Computed values

compound; symmetry; method; result
calcium ferrite (CaFe2O4); -; r2SCAN; "unit cell volume 296.0 Å³; number of atoms in the cell 28"
K4PtPdC4; P-3m1; PET-OMat-S (machine-learned potential); "volume of the conventional unit cell 246.3 Å³; number of formula units Z 1"
rock salt TiN; Fm-3m; PBEsol; "unit cell volume 74.64 Å³; number of atoms in the cell 8"
CuAu6In; P4/mmm; r2SCAN; unit-cell volume (Z = 1) 138.2 Å³